First-principles data

According to r2SCAN+rVV10, C4H5N3O4S (P21/c) has an E_form of -0.51 eV atom⁻¹. According to r²SCAN, V2W3Al intermetallic (C2/m) has an E_form of -0.08 eV atom⁻¹.